## Sr4OI6 (No. 186), T/K = 300
r2SCAN+rVV10 results
a-axis κ_ph within one 100 nm crystallite: 0.47 W/mK
b-axis κ_ph within one 100 nm crystallite: 0.47 W/mK
κ_L ∥ c (within one 100 nm grain): 0.56 W/mK

## LaKSe4 (No. 125)
r2SCAN+rVV10 results
atomic volume: 28.4 Å³ per atom

## PuAgLi2Cl6 (No. 146)
DFT (r2SCAN) results
calculated lowest direct bandgap: 1.12 eV
calculated energy gap including spin-orbit interaction: 0.97 eV

## RuCuSrO6 (No. 5)
r2SCAN+U results
mean combined spin moment of each Ru atom and the polarization it induces: 1 μ_B

## Al4Zn2Y3 (No. 12)
DFT (r2SCAN) results
unscreened free-carrier plasma energy ħω_p: 4.19 eV
smallest principal value of unscreened ħω_p: 3.93 eV
energy of the lowest-lying plasmon: 14.13 eV
opaque-surface solar absorptance α_sol: 46 %
daylight transmittance of a 10 nm film: 34 %
width of the hyperbolic frequency range: 0.00 eV

## P6/mmm YSi2(11-20) on P63/mmc CuS(0001)
r2SCAN+rVV10 results
work of separation: 1.29 J/m2
closest atomic contact across the interface: 2.33 angstrom
work function difference (film minus the substrate): -1.85 eV

## Ti2ZrPb3O9 (No. 8), valence-band holes
r2SCAN + SOC results
S at carrier concentration 1e+18 cm⁻³ and T = 900 K: 642 μV K⁻¹
S at carrier concentration 1e+19 cm⁻³ and T = 900 K: 444 μV K⁻¹
S at carrier concentration 1e+20 cm⁻³ and T = 900 K: 250 μV K⁻¹
S at carrier concentration 1e+21 cm⁻³ and T = 900 K: 88 μV K⁻¹

## Sc4NS3 (No. 65)
DFT (r2SCAN) results
elastic stiffness constant C11: 217 GPa
elastic stiffness constant C12: 56.8 GPa
elastic stiffness constant C13: 86.0 GPa
elastic stiffness constant C22: 250 GPa
elastic stiffness constant C23: 43.6 GPa
elastic stiffness constant C33: 234 GPa

## Cu2Al2TeSe3 (C2), (20-1) surface
r2SCAN+rVV10 results
surface energy γ: 0.58 J/m2

## ordered BeGeP1.5Sb0.5 (No. 5)
DFT-PBEsol results
formation energy: -0.16 eV per atom

## chalcopyrite MgSiAs2 (I-42d), interstitial Si, in the growth that favours it most
r2SCAN with HSE06 band edges results
remark: further charges may be stable
E_form at the VBM (q = +2): 1.90 eV
E_form at the VBM (q = +1): 2.55 eV
E_form at the VBM (q = 0): 3.02 eV

## AlCsO2 (No. 227)
hybrid DFT (HSE06) results
calculated lowest direct bandgap: 6.15 eV
calculated energy gap including spin-orbit interaction: 6.15 eV